First-principles data

r²SCAN+D4 gives NbS2Cl2 (space group C2/m) a unit cell volume of 440.4 Å³ and a number of atoms in the cell of 20. HSE12s gives orthorhombic SnPbSi (space group Imm2) a unit cell volume (Z = 4) of 373.0 Å³. BEEF-vdW predicts that tetragonal MgZrZn (space group P4/nmm) has a unit cell volume of 119.9 Å³, a number of formula units Z of 2 and a volume per atom of 19.99 Å³. DFT (PBE) gives rhombohedral ordered Mg0.5Zn0.5O (space group R-3m) a unit cell volume (hexagonal axes) of 237.5 Å³, a number of atoms in the cell of 24 and a volume per atom of 9.895 Å³. r²SCAN+U predicts that CoTiNbO6 (space group P42nm) has a unit cell volume (18 atoms) of 185.9 Å³ and a volume per atom of 10.33 Å³. r²SCAN+rVV10 gives Sc2AlSi2 (space group P4/mbm) a unit cell volume of 172.3 Å³ and a number of atoms in the cell of 10. r2SCAN meta-GGA predicts that cubic GdHO (gadolinium oxyhydride) (space group F-43m) has a unit cell volume of 154.6 Å³ and a number of formula units Z of 4. DFT (PBE) predicts that tetragonal Nd4O4BrCl3 (space group P4mm) has a unit cell volume of 234.0 Å³, a number of formula units Z of 1 and a volume per atom of 19.50 Å³. DFT (PBEsol) predicts that Pd6Ge2Si (space group P-6) has a unit cell volume of 130.4 Å³, a number of formula units Z of 1 and a volume per atom of 14.49 Å³. DFT (PBE) predicts that tetragonal PbCuPF (space group P4/mmm) has a unit cell volume of 78.24 Å³, a number of atoms in the cell of 4 and a volume per atom of 19.56 Å³. r²SCAN+U gives monoclinic ordered Zr0.5Ti0.5O2 (space group P2/c) a unit cell volume of 127.7 Å³, a number of atoms in the cell of 12 and a volume per atom of 10.64 Å³. PET-MAD-S 1.6 (machine-learned potential) predicts that La2Au2CuPt3 (space group Cm) has a unit cell volume of 327.6 Å³ and a number of atoms in the cell of 16. vdW-DF-cx gives tetragonal ScSbS (space group P4/nmm) a unit cell volume (Z = 2) of 131.1 Å³. PET-OMAD-S (machine-learned potential) predicts that orthorhombic Pb2HfS4 (space group Pbam) has a unit cell volume (14 atoms) of 334.4 Å³. DFT (PBEsol) predicts that monoclinic Rh3Co2Al5 (space group P2/m) has a unit cell volume of 124.2 Å³ and a number of formula units Z of 1. DFT (PBEsol) predicts that Sn5SiC2 (space group R3m) has a unit cell volume (hexagonal axes) of 526.5 Å³ and a number of atoms in the cell of 24.